Simulation summary

Al4TiO8 (C2/m) by r2SCAN => constant-volume heat capacity at 50 K 10 J/(mol K), constant-volume heat capacity at 100 K 52 J/(mol K), constant-volume heat capacity at 200 K 148 J/(mol K), constant-volume heat capacity at 298 K 212 J/(mol K), constant-volume heat capacity at 600 K 287 J/(mol K), constant-volume heat capacity at 1000 K 309 J/(mol K)
La2RhPdZn (P21/m) by r2SCAN => energy above the convex hull 44 meV per atom, cohesive energy Ec 4.49 eV atom⁻¹, electronic density of states at the Fermi level N(EF) 0.60 per eV per atom, Sommerfeld parameter γ from the bare DOS at EF 7.10 mJ/(mol K²), calculated density 7.92 g/cc
BaGdF5 (C2/c) by r2SCAN => S_vib at 50 K 18.2 J/(mol K), S_vib at 100 K 59.5 J/(mol K), S_vib at 200 K 139.3 J/(mol K), S_vib at 298 K 198.8 J/(mol K), S_vib at 600 K 313.6 J/(mol K), S_vib at 1000 K 401.1 J/(mol K)
pure PtIn2 by r2SCAN => relative formation volume ΔVf/V_elements -3.24 %, enthalpy of formation from the elements -176.1 kJ/mol, formation energy relative to competing phases -14.4 kJ/mol, modulus of elasticity 85.1 GPa, bulk modulus of elasticity 108 GPa, shear modulus 31 GPa
Na3MoO4 (Pmn21) by harmonic phonons (r2SCAN+U, with PBEsol+U's Born charges) => r2SCAN+U top-to-bottom frequency ratio of the first phonon gap (1 if gapless) 1.04, vibrational zero-point energy at the r2SCAN+U level 56.7 meV per atom, S_vib (298 K, r2SCAN+U) 193.6 J/(mol K), phonon heat capacity at 298 K in the harmonic approximation (r2SCAN+U) 162.4 J/(mol K)
CaInF6 (Fm-3m) by r2SCAN => energy above the convex hull 191 meV per atom, cohesive energy Ec 4.03 eV atom⁻¹, electronic density of states at the Fermi level N(EF) 1.12 per eV per atom, Sommerfeld parameter γ from the bare DOS at EF 21.12 mJ/(mol K²), calculated density 2.78 g/cc
Hf2CSb (P63/mmc) by r2SCAN, harmonic => ω_upper/ω_lower of the lowest phonon gap (r2SCAN, 1 if none) 2.47, DFT-r2SCAN zero point energy 42.9 meV per atom, S_vib(298 K, r2SCAN) 120.4 J/(mol K)
amorphous Si87Sr13 oxynitride with 67% N by r2SCAN+rVV10 (remark: a learned potential made the glass) => vibrational entropy at room temperature 1.55 k_B per atom, zero-point energy 103 meV per atom
In4CuO7 (C2/m) by PBEsol+DMFT => Sommerfeld coefficient 4.24 mJ/(mol K²)
Ba3LaIn4 (P4/mmm) by r2SCAN => energy above the convex hull 50 meV per atom, cohesive energy Ec 3.00 eV atom⁻¹, electronic density of states at the Fermi level N(EF) 0.44 per eV per atom, Sommerfeld parameter γ from the bare DOS at EF 8.40 mJ/(mol K²), calculated density 5.70 g/cc
CaNi5Al7 (Imm2) by r2SCAN => energy above the convex hull 81 meV per atom, cohesive energy Ec 4.41 eV atom⁻¹, electronic density of states at the Fermi level N(EF) 0.49 per eV per atom, Sommerfeld parameter γ from the bare DOS at EF 14.8 mJ/(mol K²), calculated density 4.82 g/cc
Ti5Ta4W2 (P-1) by r2SCAN => energy above the convex hull 80 meV per atom, cohesive energy Ec 6.43 eV atom⁻¹, electronic density of states at the Fermi level N(EF) 1.22 per eV per atom, Sommerfeld parameter γ from the bare DOS at EF 31.8 mJ/(mol K²), calculated density 11.68 g/cc, formation energy with SOC 0.038 eV atom⁻¹